- Magnéli phase V4O7: r2SCAN+U shifted to the HSE06 gap static refractive index n(0) 2.78, high-frequency relative permittivity 7.71, RI at 589 nm 3.43, zero-frequency electronic birefringence Δn(0) 0.482, birefringence at a wavelength of 589 nm 0.884, E_onset (direct absorption, α = 1/μm) 1.69 eV